{"compound": "Pd6Ag2P", "space_group": "Fm-3m", "method": "linear response in r2SCAN", "electron-phonon coupling constant": 0.25}
{"compound": "ScZr6N8", "space_group": "Fm-3m", "method": "linear response in r2SCAN", "electron-phonon coupling constant": 0.47}
{"compound": "Ag5Al6", "space_group": "C2/m", "system": "spin-orbit: if heavy", "method": "linear response in r2SCAN", "electron-phonon coupling constant": 0.42}
{"compound": "Mg2BC", "space_group": "R3m", "system": "spin-orbit: if heavy", "method": "linear response in r2SCAN", "electron-phonon coupling constant": 0.56}